DFT results

| Compound | Symmetry | System | Theory | Result |
|---|---|---|---|---|
| ferroelectric orthorhombic HfO2(100) covered by ZnO2H2(101) | - | - | r2SCAN+rVV10 | ideal work of separation 1.30 J m-2; closest atomic contact across the interface 1.50 Å; interface dipole -1.00 eV |
| cubic YSc3O6 | Ia-3 | Zr substitutional on Y | r2SCAN with HSE06 band edges | ZPL position for hole capture by a center of charge 0 4.83 eV; d_FC (hole capture, initial charge state 0) 0.94 eV; mean phonon energy ħω for hole capture at q = 0 69 meV; lower bound on the Huang–Rhys factor S for hole capture in charge state 0 13.6; classical hole capture barrier from the configuration coordinate diagram (initial charge 0) 4.02 eV; free-to-bound emission peak (radiative hole capture, initial q = 0) 3.89 eV |